crystal  symmetry  theory  result
Co4 Ga8 Sc1  I4/mmm  r2SCAN  mean Bader atomic volume of scandium 11.4 Å3; mean Bader atomic volume of cobalt 12.8 Å3; mean Bader atomic volume of gallium 14.4 Å3
C₁₂H₁₆Br₂N₂Na₂O₇S₂  C2  r2SCAN+rVV10  mean Bader atomic volume of sodium 8.6 Å3; mean Bader atomic volume of carbon 11.4 Å3; mean Bader atomic volume of oxygen 18.3 Å3; mean Bader atomic volume of nitrogen 14.6 Å3; mean Bader atomic volume of hydrogen 4.9 Å3; mean Bader atomic volume of sulfur 5.5 Å3
palmierite-type Ba₃Nb₂O₈  -  r2SCAN  mean Bader atomic volume of barium 23.9 Å3; mean Bader atomic volume of niobium 11.3 Å3; mean Bader atomic volume of oxygen 16.5 Å3
Ca3 Ir3 Mg1  Cmcm  r2SCAN  mean Bader atomic volume of calcium 14.4 Å3; mean Bader atomic volume of magnesium 7.8 Å3; mean Bader atomic volume of iridium 34.8 Å3
Pd4Si  P4/nbm  r2SCAN  mean Bader atomic volume of palladium 16.5 Å3; mean Bader atomic volume of silicon 9.2 Å3
TiPt3Cu2  Cmmm  r2SCAN  mean Bader atomic volume of titanium 8.7 Å3; mean Bader atomic volume of platinum 17.9 Å3; mean Bader atomic volume of copper 10.6 Å3
Mg1 Sn1 Ta1  P4/nmm  r2SCAN  mean Bader atomic volume of magnesium 6.5 Å3; mean Bader atomic volume of tantalum 20.9 Å3; mean Bader atomic volume of tin 35.6 Å3
Hf1 Ti8  I4/mmm  r2SCAN  mean Bader atomic volume of hafnium 25.8 Å3; mean Bader atomic volume of titanium 16.9 Å3
YPd2Ag3  P6/mmm  r2SCAN  mean Bader atomic volume of yttrium 17.2 Å3; mean Bader atomic volume of palladium 19.9 Å3; mean Bader atomic volume of silver 19.2 Å3
Al1 Co1 Pt2  I4/mmm  r2SCAN  mean Bader atomic volume of platinum 19.8 Å3; mean Bader atomic volume of cobalt 10.6 Å3; mean Bader atomic volume of aluminum 5.0 Å3
Pt2 Sr2 Zn3  C2/m  r2SCAN  mean Bader atomic volume of strontium 20.0 Å3; mean Bader atomic volume of platinum 27.8 Å3; mean Bader atomic volume of zinc 18.7 Å3
Cs2 Po2 Zn1  Ibam  r2SCAN+rVV10  mean Bader atomic volume of cesium 43.1 Å3; mean Bader atomic volume of zinc 17.6 Å3; mean Bader atomic volume of polonium 58.1 Å3
Ag1 As1 Se2  P3m1  r2SCAN+rVV10  mean Bader atomic volume of silver 23.4 Å3; mean Bader atomic volume of arsenic 23.0 Å3; mean Bader atomic volume of selenium 29.9 Å3
alpha-Al₂O₃  R-3c  r2SCAN  mean Bader atomic volume of aluminum 3.2 Å3; mean Bader atomic volume of oxygen 12.0 Å3
In1 La2  Pnma  r2SCAN  mean Bader atomic volume of lanthanum 29.1 Å3; mean Bader atomic volume of indium 41.6 Å3
PaPdCu4  F-43m  r2SCAN  mean Bader atomic volume of protactinium 19.0 Å3; mean Bader atomic volume of palladium 18.1 Å3; mean Bader atomic volume of copper 12.4 Å3
Ir1 Pd1 Pt1  C2/m  r2SCAN  mean Bader atomic volume of iridium 15.1 Å3; mean Bader atomic volume of palladium 13.6 Å3; mean Bader atomic volume of platinum 15.5 Å3
Ag3 Se3 Y1  P-31m  r2SCAN  mean Bader atomic volume of silver 20.5 Å3; mean Bader atomic volume of yttrium 15.3 Å3; mean Bader atomic volume of selenium 29.6 Å3
C₁₀H₁₃N₅O₄  P2₁  r2SCAN+rVV10  mean Bader atomic volume of carbon 7.8 Å3; mean Bader atomic volume of hydrogen 5.3 Å3; mean Bader atomic volume of oxygen 17.6 Å3; mean Bader atomic volume of nitrogen 12.4 Å3
Ba2Pt3Sn5  Ibam  r2SCAN  mean Bader atomic volume of barium 26.2 Å3; mean Bader atomic volume of platinum 27.4 Å3; mean Bader atomic volume of tin 24.0 Å3
B1 Ni4 Pd2 Sc2  P4/mmm  r2SCAN  mean Bader atomic volume of scandium 9.9 Å3; mean Bader atomic volume of nickel 13.3 Å3; mean Bader atomic volume of palladium 17.6 Å3; mean Bader atomic volume of boron 7.5 Å3
Fe1 Pd12 Ti3  P4/mmm  r2SCAN  mean Bader atomic volume of titanium 9.5 Å3; mean Bader atomic volume of iron 11.2 Å3; mean Bader atomic volume of palladium 16.3 Å3
Co1 Ga5 Sr1  P4/mmm  r2SCAN  mean Bader atomic volume of strontium 16.5 Å3; mean Bader atomic volume of cobalt 14.8 Å3; mean Bader atomic volume of gallium 19.6 Å3
Co5 Fe3  Cmmm  r2SCAN  mean Bader atomic volume of iron 10.8 Å3; mean Bader atomic volume of cobalt 11.6 Å3
Ba5 Cu2 S6  Pbam  r2SCAN+rVV10  mean Bader atomic volume of barium 27.1 Å3; mean Bader atomic volume of copper 16.9 Å3; mean Bader atomic volume of sulfur 33.1 Å3
Cu2 Si1 Te3  Fdd2  r2SCAN+rVV10  mean Bader atomic volume of copper 16.6 Å3; mean Bader atomic volume of silicon 17.7 Å3; mean Bader atomic volume of tellurium 34.2 Å3
Co4 Ge6 La1  I-42m  r2SCAN  mean Bader atomic volume of lanthanum 19.4 Å3; mean Bader atomic volume of cobalt 12.4 Å3; mean Bader atomic volume of germanium 17.1 Å3
C16H12N2S4  P-1  r2SCAN+rVV10  mean Bader atomic volume of carbon 9.9 Å3; mean Bader atomic volume of hydrogen 6.5 Å3; mean Bader atomic volume of nitrogen 13.0 Å3; mean Bader atomic volume of sulfur 27.8 Å3
As1 Ce2 Te3  P-4m2  r2SCAN+rVV10  mean Bader atomic volume of cerium 21.0 Å3; mean Bader atomic volume of arsenic 26.2 Å3; mean Bader atomic volume of tellurium 34.9 Å3
Na2 O6 Ru1 Te1  R3  r2SCAN  mean Bader atomic volume of sodium 8.3 Å3; mean Bader atomic volume of ruthenium 11.1 Å3; mean Bader atomic volume of tellurium 9.0 Å3; mean Bader atomic volume of oxygen 14.9 Å3
Au1 Cu1 Ga1  Ama2  r2SCAN  mean Bader atomic volume of copper 12.0 Å3; mean Bader atomic volume of gold 19.5 Å3; mean Bader atomic volume of gallium 12.9 Å3
Ag1 La6 Sn1  I4/mmm  r2SCAN  mean Bader atomic volume of lanthanum 32.1 Å3; mean Bader atomic volume of silver 32.2 Å3; mean Bader atomic volume of tin 36.0 Å3